DFT-r2SCAN gives Sc<sub>3</sub>TaRu<sub>4</sub> in I4/mmm an interband ε2 (3 eV) of 17 and an interband ε2 (5 eV) of 14.

DFT-r2SCAN predicts that TaPd<sub>8</sub>Au<sub>2</sub> in C2/m has an interband ε2 (0.5 eV) of 83, an interband ε2 (0.75 eV) of 66, an interband ε2 (1 eV) of 61, an interband ε2 (1.25 eV) of 56, an interband ε2 (1.5 eV) of 44 and an interband ε2 (2 eV) of 28.

DFT-r2SCAN predicts that Ca<sub>6</sub>Pd<sub>5</sub>Ag in Cmmm has an interband ε2 (3 eV) of 4.8 and an interband ε2 (5 eV) of 3.5.

DFT-r2SCAN predicts that VCoRuIr in Pmmm has an interband ε2 (3 eV) of 27 and an interband ε2 (5 eV) of 8.0.

DFT-r2SCAN gives YbZn<sub>2</sub>As<sub>2</sub> in P-3m1 an interband ε2 (3 eV) of 13 and an interband ε2 (5 eV) of 13.

DFT-r2SCAN gives KAuIn<sub>3</sub> in I4mm an interband ε2 (0.5 eV) of 25, an interband ε2 (0.75 eV) of 18, an interband ε2 (1 eV) of 25, an interband ε2 (1.25 eV) of 30, an interband ε2 (1.5 eV) of 28 and an interband ε2 (2 eV) of 13.

DFT-r2SCAN predicts that MgRhZn<sub>2</sub> in P4/mmm has an interband ε2 (0.5 eV) of 47, an interband ε2 (0.75 eV) of 30, an interband ε2 (1 eV) of 22, an interband ε2 (1.25 eV) of 14, an interband ε2 (1.5 eV) of 8.4 and an interband ε2 (2 eV) of 6.3.

DFT-r2SCAN gives Zr<sub>4</sub>GeSb in P4/mcc an interband ε2 (3 eV) of 14 and an interband ε2 (5 eV) of 10.